First-principles data

## SrLaAuSi<sub>3</sub> [Fmmm]
r2SCAN results
E<sub>form</sub>: -0.80 eV atom⁻¹

## Rh<sub>3</sub>Ni<sub>2</sub>Cu [P3m1]
r2SCAN results
E<sub>form</sub>: 0.08 eV atom⁻¹

## Y<sub>4</sub>Ir<sub>3</sub> [R-3m]
r2SCAN results
E<sub>form</sub>: -0.86 eV atom⁻¹

## HfTi<sub>3</sub>N<sub>4</sub> [Cmmm]
r2SCAN results
E<sub>form</sub>: -1.91 eV atom⁻¹